First-principles data

- (11$\bar{2}$0) CuLuO$_{2}$ surface (P6$_{3}$/mmc, hexagonal), top layer CuLuO2, then CuLuO2, from the bulk band edges: r²SCAN surface IP 4.34 eV
- (100) Li$_{2}$RbF$_{3}$ surface (I4/mmm, tetragonal), 7.7 Å slab: WC surface IP 6.76 eV
- (101) digallium triselenide surface (I4$_{1}$md, tetragonal), top layer a half layer of Ga, then 3 Se, from the bulk band edges: HSE06 surface IP 5.65 eV
- SnZnSe2 (P63mc), sheet, 1 layer: LDA (remark: doubtful) surface IP 6.40 eV
- MgZnO2 (I-42d), (110) surface, ending in MgZnO2 over MgZnO2, from the bulk band edges: HSE06 surface IP 6.82 eV
- (001) GdLa$_{15}$O$_{24}$ surface (C2, monoclinic), top layer LaO$_{3}$, then 2 La, from the bulk band edges: r²SCAN surface IP 4.44 eV
- (211) copper(I) tetracyanoborate surface (P$\bar{4}$3m, cubic), top layer N, then C (out of 3 C) and N, from the bulk band edges: HSE06 surface IP 8.48 eV
- (001) NbK$_{3}$S$_{4}$ surface (Pnma, orthorhombic), top layer S, then 2 K, from the bulk band edges: HSE06 surface IP 4.53 eV